MACE-MPA-0 (machine-learned potential) run on orthorhombic Al3GaPSb3 (space group Amm2) finished: unit-cell volume = 439.0 Å³, number of formula units Z = 2
LDA run on cubic LiPdSiY (space group F-43m) finished: unit-cell volume = 253.0 Å³, number of formula units Z = 4, volume per atom = 15.81 Å³
LAK run on rhombohedral CsF6NaPb2 (space group R3) finished: unit-cell volume (hexagonal axes) = 580.3 Å³, number of formula units Z = 3
HSE06 run on tetragonal Au5CaMg (space group I-4m2) finished: unit-cell volume (14 atoms) = 274.7 Å³
HISS run on tetragonal CoGe2V (space group P4/nmm) finished: unit-cell volume (Z = 2) = 104.9 Å³
PET-OMAD-S (machine-learned potential) run on hexagonal MoN2Zr (space group P-6m2) finished: unit-cell volume = 42.71 Å³, number of formula units Z = 1, volume per atom = 10.68 Å³
r2SCAN run on HfZrMo2Si2 (space group Pmn21) finished: unit-cell volume (12 atoms) = 199.8 Å³
PBEsol run on orthorhombic AlAsCdO (space group Pca2_1) finished: unit-cell volume (Z = 4) = 298.9 Å³, volume per atom = 18.68 Å³
HSE06 run on CuTa(BO3)2 (space group P-1) finished: unit-cell volume (10 atoms) = 114.2 Å³
PBEsol run on orthorhombic K2MgNa2P4Zn3 (space group Fmm2) finished: unit-cell volume = 1014 Å³, number of atoms in the cell = 48
MS2 run on Co2Si (space group Pnma) finished: unit-cell volume (12 atoms) = 125.0 Å³
BEEF-vdW run on tetragonal GeO4Si (space group I4_1md) finished: unit-cell volume = 213.4 Å³, number of atoms in the cell = 24
PBEsol run on tetragonal As2Ni2Sr (space group I4/mmm) finished: unit-cell volume (Z = 2) = 172.2 Å³
r2SCAN+rVV10 run on NaCrIBr2 (space group Pnma) finished: unit-cell volume = 545.0 Å³, number of atoms in the cell = 20
HSE06+D3 run on triclinic C18H4F4N4S4 (space group P-1) finished: unit-cell volume (Z = 1) = 426.3 Å³
PBEsol run on orthorhombic IrPdSi2 (space group Pmn2_1) finished: unit-cell volume = 114.5 Å³, number of formula units Z = 2, volume per atom = 14.31 Å³
EAM (force field) run on cubic Mo3Ta (space group Pm-3m) finished: unit-cell volume (4 atoms) = 69.22 Å³
r2SCAN run on cubic FNSr2 (space group Fd-3m) finished: unit-cell volume = 1206 Å³, number of formula units Z = 16
HSE06 run on orthorhombic Pr2S2Se (space group Pnma) finished: unit-cell volume (20 atoms) = 503.4 Å³
PBEsol run on trigonal OsTa2 (space group P-3m1) finished: unit-cell volume (3 atoms) = 48.67 Å³
PBEsol run on cubic AgS2 (space group Pa-3) finished: unit-cell volume (Z = 4) = 227.1 Å³
MACE-MPA-0 (machine-learned potential) run on tetragonal AlBiO6Ti2 (space group P4/mmm) finished: unit-cell volume = 123.7 Å³, number of formula units Z = 1
r2SCAN run on monoclinic Ge5Se4Te (space group Cm) finished: unit-cell volume = 495.8 Å³, number of formula units Z = 2
r2SCAN run on rock-salt SeZn finished: unit-cell volume = 150.4 Å³, number of atoms in the cell = 8, volume per atom = 18.80 Å³